At the vdW-DF2 level, orthorhombic Ag2NaLiZn2Se4 in C222, No. 21 shows a cell volume of 650.2 Å³, a number of atoms in the cell of 20 and a volume per atom of 32.51 Å³. At the revPBE+D3 level, hexagonal CeCo3B2 in P6/mmm, No. 191 shows a cell volume (6 atoms) of 63.78 Å³ and a volume per atom of 10.63 Å³. At the MACE-MPA-0 (machine-learned potential) level, Sc5IrIn4 in P4/mmm shows a cell volume (10 atoms) of 215.0 Å³. At the PBEsol+U level, HgZnS2 in P3m1 shows a cell volume of 89.21 Å³, a number of atoms in the cell of 4 and a volume per atom of 22.30 Å³. According to HSE06+D3, CuScSnS3 in Cmc21 has a cell volume of 452.2 Å³ and a number of atoms in the cell of 24. At the r²SCAN level, cubic BaNbF7 in Pa-3, No. 205 shows a cell volume of 970.6 Å³, a number of atoms in the cell of 72 and a volume per atom of 13.48 Å³. At the r²SCAN level, Cs2BiAlO4 in Pmn21 shows a cell volume of 333.3 Å³ and a number of atoms in the cell of 16. At the r2SCAN+D4 level, trigonal Zr3Te4Cl4 in P3m1, No. 156 shows a cell volume of 342.9 Å³ and a number of formula units Z of 1. According to rigid-ion Morse (force field), tetragonal germanium(IV) oxide in I4_1/amd, No. 141 has a cell volume (12 atoms) of 122.3 Å³. According to r²SCAN, Y3CuIn5 in P-62m has a cell volume (9 atoms) of 215.3 Å³. At the PET-OMAD-S (machine-learned potential) level, Ti2Mo2CN in I-4m2 shows a cell volume of 147.7 Å³, a number of formula units Z of 2 and a volume per atom of 12.31 Å³. At the r2SCAN+rVV10 level, trigonal dithallium oxide in P-3m1, No. 164 shows a cell volume (Z = 1) of 68.31 Å³.